Simulation summary

AlCsF4 in P-62m
functional: r²SCAN
Al quadrupolar coupling magnitude: 6.48 MHz
Al NQR frequency ν_NQR (highest line): 1.92 MHz